Calculated properties

Calculations on NiPdAs₄ (space group P2₁/c, #14) with r²SCAN yield a plasma frequency of 2.23 eV, a rms Fermi velocity of 4.04 ×10⁵ m/s, a resistivity times mean free path of 42.1 ×10⁻¹⁶ Ω m², a lowest plasma frequency of 2.11 eV, a highest plasma frequency of 2.33 eV and a resistivity times mean free path along best axis of 39.6 ×10⁻¹⁶ Ω m².

With r²SCAN, we obtain for Sc₈CN₃ (space group R3̄m, #166) a plasma frequency of 3.32 eV, a rms Fermi velocity of 3.47 ×10⁵ m/s, a resistivity times mean free path of 15.6 ×10⁻¹⁶ Ω m², a lowest plasma frequency of 1.81 eV, a highest plasma frequency of 3.86 eV and a resistivity times mean free path along best axis of 11.5 ×10⁻¹⁶ Ω m².

With r²SCAN+rVV10, we obtain for Hg₃Tl₆Se₂S (space group C2/m, #12) a plasma frequency of 0.99 eV, a rms Fermi velocity of 4.85 ×10⁵ m/s, a resistivity times mean free path of 260 ×10⁻¹⁶ Ω m², a lowest plasma frequency of 0.93 eV, a highest plasma frequency of 1.03 eV and a resistivity times mean free path along best axis of 255 ×10⁻¹⁶ Ω m².

Calculations on Ni4Cu3In (space group Pmma) with r²SCAN yield a plasma frequency of 3.96 eV, a rms Fermi velocity of 3.53 ×10⁵ m/s, a resistivity times mean free path of 12.7 ×10⁻¹⁶ Ω m², a lowest plasma frequency of 3.62 eV, a highest plasma frequency of 4.23 eV and a resistivity times mean free path along best axis of 11.6 ×10⁻¹⁶ Ω m².

Calculations on Y₃SiN (space group Cmcm, #63) with r²SCAN yield a plasma frequency of 2.78 eV, a rms Fermi velocity of 3.40 ×10⁵ m/s, a resistivity times mean free path of 25.3 ×10⁻¹⁶ Ω m², a lowest plasma frequency of 0.94 eV, a highest plasma frequency of 4.34 eV and a resistivity times mean free path along best axis of 11.6 ×10⁻¹⁶ Ω m².

Calculations on Ba₂In₄Ga₃Ge (space group P4̄m2, #115) with r²SCAN yield a plasma frequency of 4.27 eV, a rms Fermi velocity of 8.63 ×10⁵ m/s, a resistivity times mean free path of 25.1 ×10⁻¹⁶ Ω m², a lowest plasma frequency of 2.04 eV, a highest plasma frequency of 5.02 eV and a resistivity times mean free path along best axis of 18.6 ×10⁻¹⁶ Ω m².

With r²SCAN, we obtain for Nb₁₁W (space group Immm, #71) a plasma frequency of 6.38 eV, a rms Fermi velocity of 4.69 ×10⁵ m/s, a resistivity times mean free path of 6.20 ×10⁻¹⁶ Ω m², a lowest plasma frequency of 6.18 eV, a highest plasma frequency of 6.56 eV and a resistivity times mean free path along best axis of 6.03 ×10⁻¹⁶ Ω m².

With r²SCAN+rVV10, we obtain for BiNiTe (space group P3m1) a plasma frequency of 5.44 eV, a rms Fermi velocity of 8.41 ×10⁵ m/s, a resistivity times mean free path of 14.4 ×10⁻¹⁶ Ω m², a lowest plasma frequency of 4.06 eV, a highest plasma frequency of 6.01 eV and a resistivity times mean free path along best axis of 11.8 ×10⁻¹⁶ Ω m².